Simulation summary

Within HSE06+SOC, holes in TlPt2S3 (P-3m1) is found to have a thermopower at 600 K for a doping level of 1e+18 cm⁻³ of 675 μV/K, a thermopower at 600 K for a doping level of 1e+19 cm⁻³ of 477 μV/K, a thermopower at 600 K for a doping level of 1e+20 cm⁻³ of 284 μV/K and a thermopower at 600 K for a doping level of 1e+21 cm⁻³ of 116 μV/K.

Within r2SCAN+rVV10 with HSE06 band edges, H in an interstitial position in alpha-V2O5 is found to have a ZPL position for hole capture by a center of charge 0 of 2.46 eV, a relaxation energy E_rel (hole capture, initial charge 0) of 0.29 eV, a mean phonon energy of the q → q + 1 hole-capture transition with q = 0 of 107 meV, a Huang–Rhys factor (lower bound) for hole capture in the 0 charge state of 2.7, a classical barrier ΔEb for non-radiative hole capture in the 0 charge state of 4.07 eV and an emission peak energy for radiative hole capture in charge state 0 of 2.17 eV.

Within r2SCAN+rVV10, the (1 1 0) surface plane of C8H8BF2LiN2O4 (#11) (outermost layer H (out of COH), subsurface 2 H (out of COH3), N (out of NF), C, F, C, CH (out of CH2), CH2, C, BO (out of BOF) and C, from the bulk band edges) is found to have a CBM depth below vacuum of 3.35 eV.

Within r2SCAN+SOC, electrons in Na3MoO3F3 (#146) is found to have a maximum power factor divided by relaxation time at 300 K of 5.9 ×10¹⁰ W/(m K² s), a maximum power factor divided by relaxation time at 600 K of 8.4 ×10¹⁰ W/(m K² s) and a maximum power factor divided by relaxation time at 900 K of 7.9 ×10¹⁰ W/(m K² s).

the cesium sodium manganese bromide CsNaMn2Br6 (#15) was studied in r2SCAN+U+rVV10, where its magnitude of CQ(Na) equals 0.567 MHz, its highest-frequency Na NQR line equals 0.315 MHz, its Mn-site Vzz equals 3.37 ×10²¹ V/m², its asymmetry parameter η of the Mn EFG tensor equals 0.90, its magnitude of CQ(Mn) equals 26.9 MHz and its highest-frequency Mn NQR line equals 7.22 MHz.

Within DFT-HSE06, MoAs2Te2 (#166) is found to have a computed VBM–CBM gap of 0.71 eV.

MnGeTeO6 (#149) was studied in r2SCAN+U, where its Mn-site Vzz equals -0.92 ×10²¹ V/m², its asymmetry parameter η of the Mn EFG tensor equals 0.00, its magnitude of CQ(Mn) equals 7.31 MHz, its highest-frequency Mn NQR line equals 2.19 MHz, its Ge-site Vzz equals 2.07 ×10²¹ V/m² and its asymmetry parameter η of the Ge EFG tensor equals 0.00.

Within DFT-r2SCAN, the zirconium nitride Zr2N (#162) is found to have a ρph(300 K) in the ab plane of 146.5 μΩ cm, a c-axis ρe-ph at 300 K of 95.37 μΩ cm, an electron-phonon mass enhancement parameter λ of 0.690 and an electronic mean free path ℓ at 300 K of 1.995 nm.